Computed values

Compound & Space group & Theory & Result \\
\hline
cubic MgSnO₃ & Pm3̄m & DFT (PBEsol) & volume of the conventional unit cell 63.48 Å³; number of atoms in the cell 5 \\
orthorhombic ordered PbZr₀.₅Ti₀.₅O₃ & Imm2 & PET-MAD-S 1.6+D3(BJ) (machine-learned potential) & unit cell volume 267.4 Å³; number of atoms in the cell 20 \\
tetragonal NaNbO₃ & P4mm & TPSSh & volume of the unit cell (Z = 1) 62.49 Å³; volume per atom 12.50 Å³ \\
orthorhombic Cr₃Pd₂ & Fmmm & DFT (r2SCAN) & unit cell volume (Z = 4) 257.1 Å³ \\